MgCoB in P4/nmm | r²SCAN | energy above hull: 56 meV/atom | cohesive energy: 4.37 eV/atom | states at Fermi level: 0.21 per eV per atom | unenhanced Sommerfeld coefficient: 1.44 mJ/(mol K²) | density: 4.51 g/cm³
Nb3Te4Se2 in C2/m | r2SCAN+rVV10, quasi-harmonic to first order, at constant pressure, with the electrons' part, if any | heat capacity at constant pressure at 300 K by r2SCAN: 219.6 J/(mol K)
rock-salt sodium bromide (NaBr) in Fm-3m | GGA-PBEsol | mean linear thermal expansion coefficient at 300 K: 39.80 10⁻⁶/K | mean Grüneisen parameter at 300 K: 1.673 | heat capacity at constant pressure at 300 K: 51.48 J/(mol K) | entropy at 298.15 K: 86.32 J/(mol K) [experiment: linear thermal expansion coefficient 41.8 10⁻⁶/K (300 K), Grüneisen parameter 1.55 (expansion), heat capacity 51.38 J/(mol K) (298 K), standard entropy 86.8 J/(mol K) (298 K)]
RhNbSb in F-43m, (110) facet, 6.5 Å thick film | PBEsol+DMFT | electronic heat capacity coefficient γ: 6.444 mJ/(mol K²)
GaCu4Y in F-43m | r²SCAN | energy above hull: 42 meV/atom | cohesive energy: 4.04 eV/atom | states at Fermi level: 0.02 per eV per atom | unenhanced Sommerfeld coefficient: 0.30 mJ/(mol K²) | density: 7.83 g/cm³
MnCu2AgSe4 in I-42m | r²SCAN | vibrational entropy (50 K): 63.2 J/(mol K) | vibrational entropy (100 K): 141.6 J/(mol K) | vibrational entropy (200 K): 256.0 J/(mol K) | vibrational entropy (298 K): 330.4 J/(mol K) | vibrational entropy (600 K): 466.4 J/(mol K) | vibrational entropy (1000 K): 567.2 J/(mol K)
SrIn2Al2 in I4/mmm | r²SCAN | energy above hull: 51 meV/atom | cohesive energy: 3.08 eV/atom | states at Fermi level: 0.18 per eV per atom | unenhanced Sommerfeld coefficient: 2.20 mJ/(mol K²) | density: 4.84 g/cm³
CdNi2Ca in R-3m | PBEsol+DMFT | electronic heat capacity coefficient γ: 6.076 mJ/(mol K²)
In2Rh3O8 in C2/m | r²SCAN | energy above hull: 50 meV/atom | cohesive energy: 4.60 eV/atom | states at Fermi level: 0.35 per eV per atom | unenhanced Sommerfeld coefficient: 10.5 mJ/(mol K²) | density: 7.16 g/cm³
RuRh2Au in P4/mmm | r²SCAN | energy above hull: 78 meV/atom | cohesive energy: 5.08 eV/atom | states at Fermi level: 0.87 per eV per atom | unenhanced Sommerfeld coefficient: 8.20 mJ/(mol K²) | density: 14.33 g/cm³ | formation energy with spin-orbit coupling: 0.063 eV/atom
HfZrPd4Ga2 in P-6m2 | r²SCAN | energy above hull: 29 meV/atom | cohesive energy: 5.04 eV/atom | states at Fermi level: 0.58 per eV per atom | unenhanced Sommerfeld coefficient: 11.04 mJ/(mol K²) | density: 10.23 g/cm³ | formation energy with spin-orbit coupling: -0.773 eV/atom
ZnHg2O3 in Pc | PET-MAD, harmonic, at constant volume, on a structure that the potential relaxed and DFT didn't | harmonic heat capacity at 298 K by a learned potential: 126.0 J/(mol K)